Simulation summary

With r²SCAN+rVV10, we obtain for a 2D form of Ga₆S₂SeTe₃ (remark: doubtful: it includes the strain energy of another functional's geometry) a ΔHf of -0.48 eV atom⁻¹.
Calculations on FeKN₂ (C2/c) with r²SCAN yield a ΔHf of -0.07 eV atom⁻¹.